First-principles data

Calculations on tetragonal S₄Se₆Si₄Sn (space group I4̄) with HSE06 hybrid DFT yield a unit cell volume of 1142 Å³ and a number of formula units Z of 2. With vdW-DF3-opt1, we obtain for orthorhombic AgBr₃Cl₃Cs₂Pb (space group Fmm2) a volume of the conventional unit cell (40 atoms) of 1284 Å³. Calculations on trigonal Ca₂Mg₆N₆Sr (space group P3̄1m) with PET-OMAD-S (machine-learned potential) yield a unit cell volume of 201.9 Å³, a number of atoms in the cell of 15 and a volume per atom of 13.46 Å³. With r2SCAN+rVV10, we obtain for rhombohedral AlGaSb₂ (space group R3m) a unit cell volume (hexagonal axes) of 346.3 Å³ and a number of formula units Z of 3. Calculations on tetragonal Cu₂Se₂Tl (space group I4/mmm) with SevenNet-l3i5 (machine-learned potential) yield a cell volume of 215.9 Å³ and a number of formula units Z of 2. Calculations on rhombohedral CsHgN₃O₆ (space group R3) with MACE-MPA-0 (machine-learned potential) yield a cell volume (hexagonal axes, 33 atoms) of 568.3 Å³ and a volume per atom of 17.22 Å³. Calculations on tetragonal CsLiS₂Zn (space group I4̄m2) with DFT (PBEsol) yield a unit cell volume of 222.1 Å³ and a number of atoms in the cell of 10. With DFT (PBEsol), we obtain for Ti2Te (space group I4/mmm) a unit cell volume (6 atoms) of 106.2 Å³. With DFT (PBEsol), we obtain for monoclinic I₄InNaRb₂ (space group P2/m) a unit cell volume of 338.8 Å³ and a number of formula units Z of 1. With HSE06 hybrid DFT, we obtain for rhombohedral Ba₄BrHN₂ (space group R3̄m) a conventional cell volume (hexagonal axes, Z = 3) of 637.6 Å³. Calculations on tetragonal O₂SnZn (space group P4mm) with PBE+D3(BJ) yield a unit cell volume (4 atoms) of 67.07 Å³ and a volume per atom of 16.77 Å³. With Stillinger-Weber (force field), we obtain for CdZnSSe (space group P3m1) a volume of the conventional unit cell (4 atoms) of 94.40 Å³. Calculations on orthorhombic CsMoO₆P (space group Fddd) with r2SCAN meta-GGA yield a unit cell volume of 2274 Å³ and a number of formula units Z of 16. Calculations on orthorhombic Co₂Ga₂IrMn₂Pd (space group Pmmm) with MACE-MPA-0 (machine-learned potential) yield a conventional cell volume of 107.3 Å³, a number of atoms in the cell of 8 and a volume per atom of 13.42 Å³. Calculations on orthorhombic BeCd₂HgTe₄ (space group Cmc2₁) with r2SCAN+rVV10 yield a conventional cell volume (Z = 4) of 995.2 Å³. With DFT (PBEsol), we obtain for orthorhombic Al₆NiRh₂Ru₃ (space group Cmmm) a volume of the conventional unit cell of 311.2 Å³ and a number of formula units Z of 2. With MACE-MPA-0 (machine-learned potential), we obtain for monoclinic H₂KO₃PS (space group Cm) a unit-cell volume (16 atoms) of 243.0 Å³. Calculations on monoclinic Cl₄O₂Tl₂U (space group C2/m) with r2SCAN+rVV10 yield a volume of the unit cell (Z = 2) of 443.7 Å³. With r2SCAN meta-GGA, we obtain for orthorhombic Cd₅Pb₃S₂Se₂Te₄ (space group Fmmm) a cell volume V (Z = 4) of 1766 Å³. Calculations on hexagonal Cd₂Th (space group P6/mmm) with DFT (PBEsol) yield a unit-cell volume (3 atoms) of 73.32 Å³ and a volume per atom of 24.44 Å³. With DFT (PBEsol), we obtain for TaZn2 (space group Fd-3m) a unit cell volume of 344.5 Å³ and a number of formula units Z of 8. Calculations on monoclinic AlLuO₈Ta₂ (space group P2) with DFT (PBEsol) yield a conventional cell volume (12 atoms) of 135.3 Å³. With r2SCAN+rVV10, we obtain for rhombohedral AgF₆V (space group R3̄) a unit cell volume (hexagonal axes, Z = 3) of 283.4 Å³. Calculations on tetragonal GaIn₃Sr₂Zn₄ (space group P4̄m2) with r2SCAN meta-GGA yield a conventional cell volume of 230.7 Å³ and a number of atoms in the cell of 10. With BEEF-vdW, we obtain for orthorhombic MoPt₂W (space group Cmmm) a cell volume V of 125.1 Å³ and a number of formula units Z of 2. Calculations on BaSr2CaSn2Ti2O12 (space group R3m) with DFT (PBEsol) yield a unit cell volume (hexagonal axes) of 764.6 Å³, a number of formula units Z of 3 and a volume per atom of 12.74 Å³. Calculations on orthorhombic CuSe₄TaW (space group Pmn2₁) with r2SCAN meta-GGA yield a unit cell volume of 278.7 Å³, a number of atoms in the cell of 14 and a volume per atom of 19.91 Å³. With HSE06 hybrid DFT, we obtain for Ba8HfTi7O24 (space group I4mm) a cell volume V (80 atoms) of 1045 Å³. Calculations on rhombohedral Ca₃O₆W (space group R3̄) with r2SCAN meta-GGA yield a unit-cell volume (hexagonal axes) of 831.0 Å³ and a number of atoms in the cell of 60. Calculations on cubic CoGeSi (space group F4̄3m) with r2SCAN meta-GGA yield a unit cell volume (Z = 4) of 161.6 Å³. Calculations on trigonal Al₂As₅Ga₄P (space group P3m1) with MACE-MPA-0 (machine-learned potential) yield a unit cell volume (Z = 1) of 277.9 Å³. With PET-OMAD-S (machine-learned potential), we obtain for GeSi3 (space group P3) a volume of the unit cell (12 atoms) of 247.2 Å³ and a volume per atom of 20.60 Å³.